DFT results

At the DFT-r2SCAN level, monoclinic RbMnF₄ (space group P2₁/c) shows a volume of the unit cell (Z = 2) of 184.1 Å³. According to DFT-r2SCAN, cubic Mn₂FeGe (space group F4̄3m) has a conventional cell volume (Z = 4) of 206.1 Å³. According to r²SCAN+rVV10, monoclinic Cu₂RhBr₆ (space group C2/m) has a unit cell volume (18 atoms) of 429.1 Å³. According to r²SCAN+rVV10, triclinic CsW₂(NO₂)F₁₄ (space group P1̄) has a cell volume (Z = 1) of 285.4 Å³ and a volume per atom of 14.27 Å³. According to r²SCAN+rVV10, GePb5C5Sn (space group Pmm2) has a volume of the unit cell of 243.8 Å³ and a number of atoms in the cell of 12. At the DFT (LDA) level, orthorhombic Al₅AsTe₂Se₂ (space group Immm) shows a volume of the unit cell (20 atoms) of 417.3 Å³ and a volume per atom of 20.87 Å³. At the rev-vdW-DF2 level, ZrSeTe (space group C2) (remark: doubtful: it relaxed to a cell whose proportions differ from the given one's by over 8%) shows a unit cell volume (Z = 8) of 670.6 Å³ and a volume per atom of 27.94 Å³. At the PET-OMAD-S (machine-learned potential) level, SnSiGe2 (space group Pm) shows a unit cell volume (12 atoms) of 294.5 Å³. According to r²SCAN+U, monoclinic Ti₃V₅O₁₆ (space group Cm) has a cell volume V of 525.6 Å³, a number of formula units Z of 2 and a volume per atom of 10.95 Å³. According to DFT-r2SCAN, Bi3As5Te6 (space group Pm) has a volume of the conventional unit cell (14 atoms) of 426.1 Å³. At the rev-vdW-DF2 level, CoNiO4 (space group Amm2) shows a cell volume V of 108.0 Å³ and a number of formula units Z of 2. At the rSCAN level, Ta4VC2N3 (space group P3m1) shows a unit-cell volume (10 atoms) of 106.4 Å³. At the optB88-vdW level, monoclinic Rb₂NaInBr₄ (space group P2/m) shows a unit-cell volume (8 atoms) of 290.9 Å³ and a volume per atom of 36.36 Å³. According to r²SCAN+rVV10, monoclinic V₂O₃(SO₄)₂ (space group C2) has a unit-cell volume of 355.2 Å³ and a number of atoms in the cell of 30. According to SOGGA, rhombohedral Mg₂Zn₃Se₄Te (space group R3m) has a unit cell volume (hexagonal axes) of 744.2 Å³ and a number of formula units Z of 3. At the r²SCAN+rVV10 level, triclinic AgTaSb₂Te₆ (space group P1̄) shows a unit cell volume (Z = 8) of 2403 Å³. According to PET-OMat-S+D3(BJ) (machine-learned potential), monoclinic In₄S₃Se₃ (space group Pm) has a cell volume of 498.4 Å³, a number of formula units Z of 2 and a volume per atom of 24.92 Å³. At the DFT-PBE level, chalcopyrite ZnGeAs₂ shows a volume of the conventional unit cell of 375.5 Å³, a number of formula units Z of 4 and a volume per atom of 23.47 Å³. At the DFT-HSE06 level, hexagonal ZrOsGe (space group P6̄2m) shows a unit cell volume of 148.0 Å³, a number of atoms in the cell of 9 and a volume per atom of 16.44 Å³. According to PET-MAD-S 1.6 (machine-learned potential), tetragonal BaZnNF (space group P4/nmm) has a unit cell volume of 128.5 Å³, a number of formula units Z of 2 and a volume per atom of 16.06 Å³. At the DFT-PBEsol level, orthorhombic WMoO₆ (space group Imma) shows a cell volume of 446.3 Å³ and a number of formula units Z of 4. At the DFT-r2SCAN level, hexagonal BaPtSb (space group P6̄m2) shows a conventional cell volume (3 atoms) of 89.55 Å³ and a volume per atom of 29.85 Å³. According to r²SCAN+D3, alpha-Li₃BO₃ has a unit cell volume (Z = 4) of 235.5 Å³. At the DFT-PBEsol level, orthorhombic Na₂GaI₃ (space group Immm) shows a volume of the conventional unit cell (Z = 2) of 398.2 Å³. At the DFT (LDA) level, monoclinic Bi₄SSeTe₄ (space group Pm) shows a cell volume of 304.5 Å³ and a number of atoms in the cell of 10. At the SCAN level, Sc3InAlN5 (space group I4mm) shows a cell volume V of 222.9 Å³, a number of formula units Z of 2 and a volume per atom of 11.14 Å³. At the SevenNet-0 (machine-learned potential) level, monoclinic BaZrAs₂O₈ (space group C2/m) shows a volume of the conventional unit cell (Z = 2) of 406.6 Å³ and a volume per atom of 16.94 Å³. At the r²SCAN+rVV10 level, triclinic MnGa₂S₂Se₂ (space group P1) shows a cell volume V of 161.2 Å³ and a number of atoms in the cell of 7. At the DFT-PBE level, Pt4SiGe3 (space group Pm) shows a volume of the conventional unit cell of 147.0 Å³, a number of formula units Z of 1 and a volume per atom of 18.37 Å³. According to DFT-r2SCAN, Fe5Ni5Si6 (space group Amm2) has a unit cell volume (32 atoms) of 360.0 Å³. According to OFR2, tetragonal ordered Ba₀.₅Sr₀.₂₅Ca₀.₂₅ (space group P4mm) has a cell volume V of 216.9 Å³ and a number of atoms in the cell of 4. At the DFT-PBEsol level, CaUO4 (space group R-3m) shows a cell volume (hexagonal axes, Z = 3) of 225.0 Å³ and a volume per atom of 12.50 Å³.